DFT results

At the r²SCAN+rVV10 level, Al<sub>2</sub>SiTe (No. 122) (300 K) shows an a-axis lattice thermal conductivity of 17 W/mK, a κ<sub>L</sub>,b of 17 W/mK and a lattice thermal conductivity along the c axis of 15 W/mK.

At the r2SCAN level, Tm5Re2O12 (C2/m) shows a m<sub>h</sub>* (∥ b) of 0.60 m_e, a hole effective mass along the a axis of 3.7 m_e and a hole effective mass m<sub>h</sub>* normal to the (001) plane of 50 m_e.

According to HSE06, K substituting for Hg (site 2 of 2) in Hg2Mo2O7 (P-1) (1 in 8) has a calculated largest energy gap near the Fermi level of 1.204 eV, a calculated gap between the highest occupied and lowest unoccupied levels of 1.134 eV, a net spin magnetic moment per cell of 1 μ_B and a maximum site-projected spin moment of 0.269 μ_B.

According to DD-RSH-CAM, interstitial H in Sr2Zn2As3 (C2/m) has an ε(1+/1-) − E<sub>v</sub> of 0.29 eV and an E<sub>c</sub> − ε(1+/1-) of 0.39 eV.

According to r2SCAN, Y<sub>3</sub>Zn<sub>2</sub>CdIn<sub>6</sub> (No. 12) ([010] axis strained uniaxially by +1%) (remark: without LO-TO splitting) has a highest phonon wavenumber at q = 0 (without LO–TO splitting) of 187 cm⁻¹.

At the r2SCAN level, AgZrTiS<sub>4</sub> (No. 44) shows an elastic stiffness constant C<sub>44</sub> of 26.1 GPa, an elastic stiffness constant C<sub>55</sub> of 28.8 GPa and an elastic stiffness constant C<sub>66</sub> of 17.1 GPa.

According to r²SCAN+rVV10, SrRhPdBi<sub>2</sub> (No. 11) has a worst-axis ρ<sub>0λ</sub> of 96.3 ×10⁻¹⁶ Ω m².

According to r2SCAN, Sr<sub>2</sub>InGaS<sub>5</sub> (No. 36) (300 K) has a cubic-to-harmonic force ratio in percent at classical thermal displacements of 19, a 4ph percentage of the scattering rate of heat-carrying modes of 20 and a Wigner coherence term as a percentage of total κ<sub>L</sub> of 17.

According to r2SCAN, SrCaAl<sub>4</sub> (No. 44) has an E<sub>f</sub> of -0.3 eV per atom.

At the r2SCAN level, CsCu<sub>4</sub>Se<sub>3</sub> (No. 123) shows a free-carrier plasma frequency of 2.10 eV, a √⟨v_F²⟩ of 2.80 ×10⁵ m/s, a ρ<sub>0λ</sub> product of 33.4 ×10⁻¹⁶ Ω m², a ħω_p,min of 0.89 eV, a largest principal plasma frequency of 2.49 eV and a resistivity scaling figure of merit ρλ for the best axis of 24.3 ×10⁻¹⁶ Ω m².

According to r2SCAN, LuCoH<sub>6</sub> (No. 166) (+2.25% (0001) biaxial strain) has a strain energy of 4.785 meV atom⁻¹ and an average in-plane stress (tensile positive) of 4.729 GPa.

At the r²SCAN+U level, SrV<sub>6</sub>O<sub>11</sub> (No. 9) shows an E<sub>f</sub> of -2.6 eV per atom.

According to r2SCAN, a strontium substitutional on hafnium adjacent to a titanium substitutional on hafnium in HZO (No. 7) (ordered mixed crystal) has an E<sub>bind</sub> (Sr<sub>Hf</sub><sup>2-</sup> + Ti<sub>Hf</sub><sup>0</sup> ⇌ (Sr<sub>Hf</sub>-Ti<sub>Hf</sub>)<sup>2-</sup>, positive means attraction) of 0.31 eV, an E<sub>bind</sub> (Sr<sub>Hf</sub><sup>2-</sup> + Ti<sub>Hf</sub><sup>1-</sup> ⇌ (Sr<sub>Hf</sub>-Ti<sub>Hf</sub>)<sup>3-</sup>, positive means attraction) of -0.19 eV and an E<sub>bind</sub> (Sr<sub>Hf</sub><sup>2-</sup> + Ti<sub>Hf</sub><sup>2-</sup> ⇌ (Sr<sub>Hf</sub>-Ti<sub>Hf</sub>)<sup>4-</sup>, positive means attraction) of -0.41 eV.

At the PBEsol level, NiMn<sub>2</sub>TiO<sub>6</sub> (No. 146) shows a calculated energy gap of 0.2 eV.

At the r²SCAN+rVV10 level, cubic titanium nickel tin (110) covered by cubic carbon (110) shows a shortest interatomic distance across the interface of 2.05 Å.

At the HLE17 level, Hf<sub>2</sub>Co<sub>6</sub>C (No. 225) (ferromagnetically ordered) shows an average DOS within approximately ±0.2 eV of the Fermi level of 0.459 states/eV per atom, a spin polarization P close to the Fermi level of -74.47 % and a maximum site-projected spin moment of 0.457 μ_B.

At the HSE06 level, MgYAu<sub>2</sub>Hg<sub>2</sub> (No. 164) (in the MgYAu<sub>2</sub>Zn<sub>2</sub> lattice) shows a calculated energy gap of 0.0 eV.

According to r2SCAN, Sr<sub>2</sub>Au<sub>7</sub>Ga<sub>2</sub> (No. 12) has a bare Drude plasma energy of 4.96 eV, a lowest of the three principal unscreened plasma energies of 3.27 eV, a plasmonic quality factor −ε<sub>1</sub>/ε<sub>2</sub> at 633 nm of 1.0, a solar energy absorption of an opaque layer of 30 %, a T<sub>vis</sub> of a 10 nm film of 39 % and a width of the hyperbolic region of 0.00 eV.

According to r²SCAN shifted to the HSE06 gap, AgBOF<sub>2</sub> (No. 14) has a photon energy hν at the 1 per micron onset of direct absorption of 5.00 eV, a calculated absorption onset relative to the band gap of 0.78 eV, a photon energy hν at the 10 per micron onset of direct absorption of 7.06 eV, a linear absorption coefficient (direct transitions, 589 nm) of 0.00 per μm and a η<sub>max</sub> of an ideal 0.5 μm thick solar cell (direct transitions only) of 0.0 %.

At the r2SCAN level, niobium dioxide (No. 88) (300 K) shows a κ<sub>lat</sub> of 8.6 W/mK, an isotopically pure lattice thermal conductivity of 8.6 W/mK, a phonon thermal conductivity for a grain size of 100 nm of 5.8 W/mK, a lattice component of thermal diffusivity of 3.2 mm²/s, a constant-volume volumetric heat capacity ρc_v of 2.70 MJ/(m³ K) and a mode-heat-capacity-weighted average anharmonic linewidth as a percentage of frequency of 1.8.

At the r²SCAN+rVV10 level, K<sub>3</sub>SnIrCl<sub>8</sub> (No. 31) shows an electron occupation of the 3p subshell per potassium atom of 6.0, a potassium 3p band centre (filled states only, valence band top at zero) of -12.59 eV, an electron occupation of the 5s subshell per tin atom of 1.4, a tin 5s band centre (filled states only, valence band top at zero) of -7.22 eV, an electron occupation of the 5p subshell per tin atom of 1.7 and an electron occupation of the 5d subshell per iridium atom of 7.6.

At the r2SCAN level, the (0 0 1) surface of NiSi<sub>3</sub>P<sub>4</sub> (No. 121) (2 P termination above 2 Si) shows an electron work function of 5.2 eV.

According to r²SCAN+U+rVV10, Na3Tl3CoBr8 (R-3m) has a Co-projected spin moment magnitude from a calculation with spin-orbit coupling of 2.70 μ_B.

At the r2SCAN level, CrRh<sub>4</sub>Pt<sub>4</sub> (No. 139) shows a density of electronic states at ε<sub>F</sub> of 1.06 per eV per atom.